optB86b-vdW gives ZrV3B4 [Pmm2] (on the lattice of ZrTa3B4) an average DOS within approximately ±0.2 eV of the Fermi level of 0.458 states/eV per atom.